First-principles data

crystal; space group; theory; result
monoclinic Nb₃Pt₄Al₂; C2/m; r²SCAN; "free-carrier plasma energy without interband screening 4.27 eV; lowest principal unscreened plasma frequency 2.69 eV; quasi-static Q_LSPR (−ε1/ε2) at 633 nm 0.08; solar absorptance of an opaque sample 39 %; light transmittance τv of a 10 nm layer 16 %; average interband ε₂ between 800 and 2500 nm 41"
tetragonal SrZn₁₂; I4/mmm; r²SCAN; "free-carrier plasma energy without interband screening 5.92 eV; lowest principal unscreened plasma frequency 5.00 eV; lowest plasmon frequency 11.59 eV; quasi-static Q_LSPR (−ε1/ε2) at 633 nm 0.61; solar absorptance of an opaque sample 24 %; light transmittance τv of a 10 nm layer 12 %"
orthorhombic TaTe₃; Cmcm; r2SCAN+rVV10; "free-carrier plasma energy without interband screening 3.21 eV; lowest principal unscreened plasma frequency 1.39 eV; lowest plasmon frequency 18.92 eV; solar absorptance of an opaque sample 55 %; light transmittance τv of a 10 nm layer 28 %; width of the hyperbolic region 0.36 eV"
CaIr2; P63/mmc; r²SCAN; "free-carrier plasma energy without interband screening 4.40 eV; lowest principal unscreened plasma frequency 4.32 eV; quasi-static Q_LSPR (−ε1/ε2) at 633 nm 0.22; solar absorptance of an opaque sample 37 %; light transmittance τv of a 10 nm layer 17 %; width of the hyperbolic region 0.00 eV"